crystal; symmetry; method; result
niobium phosphide (NbP); P6_3/mmc, hexagonal; PET-MAD-S 1.6 (machine-learned potential); "volume of the conventional unit cell (Z = 2) 63.76 Å³; volume per atom 15.94 Å³"
Mg2CdO3; P-3m1; DFT-PBEsol; volume of the unit cell (6 atoms) 63.30 Å³
weberite strontium pyroantimonate; -; DFT-r2SCAN; "volume of the unit cell 600.2 Å³; number of atoms in the cell 44"
ScB4As5; R3m, rhombohedral; SevenNet-l3i5 (machine-learned potential); cell volume (hexagonal axes, Z = 3) 473.6 Å³